DFT results

We ran DFT-r2SCAN on a (102)-oriented Sn₂CdBeAs₄ surface (I4̄2m, No. 121) (remark: on (102), C nearest to Be, O to As and Be) and found that its Ea(CO₂* dissociation, r2SCAN) is 1.68 eV, its r2SCAN activation energy for CO₂ dissociation from the gas phase is 1.505 eV and its r2SCAN transition-state energy for CO₂ dissociation is 1.50 eV.